DFT results

r²SCAN predicts that Sc6InBi in P4/mmm, no. 123 has a total spin magnetic moment with spin-orbit coupling of 5.40 μB per formula unit. r²SCAN gives KBa2TeO6 in P21/c a total spin magnetic moment with spin-orbit coupling of 1.00 μB per formula unit. r²SCAN predicts that Sc12Pt6In in Im-3, no. 204 has a total spin magnetic moment with spin-orbit coupling of 1.33 μB per formula unit. r2SCAN+rVV10 predicts that Eu3Bi2S4F4 in I4/mmm, no. 139 has a total spin magnetic moment with spin-orbit coupling of 20.20 μB per formula unit. r2SCAN+rVV10 predicts that Sr6PtBi2 in P-62m has a total spin magnetic moment with spin-orbit coupling of 0.83 μB per formula unit. r²SCAN gives Sc2ZrOs3Si3 in Amm2, no. 38 a total spin magnetic moment with spin-orbit coupling of 0.12 μB per formula unit. r²SCAN predicts that Sc5Bi3 in P63/mcm, no. 193 has a total spin magnetic moment with spin-orbit coupling of 1.73 μB per formula unit. r2SCAN+rVV10 gives YZrSb in P4/nmm, no. 129 a total spin magnetic moment with spin-orbit coupling of 0.51 μB per formula unit. r²SCAN gives Th2Ni7 in R-3m, no. 166 a total spin magnetic moment with spin-orbit coupling of 0.79 μB per formula unit. r²SCAN predicts that CsHgF5 in Imma, no. 74 has a total spin magnetic moment with spin-orbit coupling of 0.16 μB per formula unit. r2SCAN+rVV10 predicts that La4InSbN in Cmcm, no. 63 has a total spin magnetic moment with spin-orbit coupling of 0.82 μB per formula unit.